ScSi2NbO8 (space group I-4m2) / DFT-PBEsol / incompressibility 225 GPa
Br₆SrTiTl (space group No. 9) / r2SCAN+U+rVV10 / formation energy relative to the convex hull 36 meV atom⁻¹ / crystallographic density Dx 4.96 g/cm3 / SOC-corrected formation energy -1.605 eV per atom
CoF₆Pa (space group No. 148) / DFT-HSE06 / calculated energy gap 3.1 eV
Al₃Hf₂Si₂ (space group No. 12) / DFT-r2SCAN / E_f -0.4 eV per atom